Compound & Space group & Method & Remark & Net moment per formula unit [μB] \\
\hline
NiCu & #166 & WC & - & 0.39 \\
SrCrO$_{3}$ (strontium chromite) & #123 & r2SCAN+U & - & 0.00 \\
ilmenite NiTiO3 & R-3 & AM05 & in its own antiferromagnetic order & 0.00 \\
SrGa$_{2}$S$_{4}$ (strontium thiogallate) & #66 & r²SCAN & - & 0.00 \\